First-principles data

DFT (r2SCAN) run on MnPS3 [P21/c] finished: P–S nearest-neighbor distance = 2.03 Å, Mn–S nearest-neighbor distance = 2.52 Å
DFT (r2SCAN) run on tetragonal Hf2MoGa [P4/mmm, no. 123] finished: average net Bader charge per Hf atom = 1.14 e, average net Bader charge per Mo atom = -1.15 e, average net Bader charge per Ga atom = -1.13 e
DFT (r2SCAN) run on (101) tetragonal SrPd2Al9 surface [I41/amd, no. 141], top layer 2 Al, then Pd and, on the other side, top layer Sr, then 2 Al finished: mean surface energy γ = 0.87 J/m², azimuthally averaged mean surface stress (tensile > 0) = 1.2 N/m
r2SCAN+rVV10 with HSE06 band edges run on TlDySe2 [R-3m], Se vacancy, in the growth that favours it most (remark: further charges may be stable) finished: formation energy ΔE_f with the Fermi level at the center of the bandgap = 2.59 eV
r2SCAN+rVV10 run on amorphous Sn44In36W20 oxide (remark: a learned potential made the glass) finished: electronic dielectric constant ε_el = 4.19, static dielectric constant = 14.3
DFT (r2SCAN) run on podlesnoite (BaCa2(CO3)2F2), at 600 kelvin finished: median heat-carrier MFP = 4.6 nm, median group velocity of heat-carrying phonons = 2.7 km/s, thermal-conductivity-weighted median phonon lifetime = 1.8 ps
r2SCAN+rVV10 run on monoclinic LiZn2GaCl6 [C2/c, no. 15] finished: Zn quadrupolar coupling magnitude = 5.56 MHz, maximum zinc nuclear quadrupole resonance (NQR) frequency = 1.47 MHz, gallium electric field gradient (V_zz) = -1.68 ×10²¹ V/m², asymmetry parameter of the electric field gradient at Ga = 0.22, Ga quadrupolar coupling magnitude = 6.97 MHz, maximum gallium nuclear quadrupole resonance (NQR) frequency = 3.51 MHz
DFT (r2SCAN) run on orthorhombic Ag3Cu3Pt [Cmcm, no. 63] (remark: doubtful) finished: N(E) within ~0.4 eV of E_F = 0.283 states/eV per atom
DFT (r2SCAN) run on cubic BiNi2O4 [Fd-3m, no. 227] finished: formation energy from the elements = -1.10 eV per atom
r2SCAN+U run on triclinic V4O3F9 [P1, no. 1] finished: number of electrons in occupied 3d states per V atom = 2.9, centre of gravity of the occupied V 3d states with respect to the top of the valence band = -3.49 eV, number of electrons in occupied 2p states per O atom = 4.6, centre of gravity of the occupied O 2p states with respect to the top of the valence band = -3.93 eV, number of electrons in occupied 2p states per F atom = 5.6, centre of gravity of the occupied F 2p states with respect to the top of the valence band = -4.91 eV
derived from a search for surface states (r2SCAN+rVV10) run on tetragonal SrS2 (strontium disulfide) [I4/mcm, no. 140] (remark: may differ on a face or cut of like energy) finished: semilocal E_g(surface)/E_g(bulk) = 100 %
DFT (r2SCAN) run on (11-1) monoclinic Sc6TeSe2 surface [P21/c, no. 14] finished: electron work function = 3.46 eV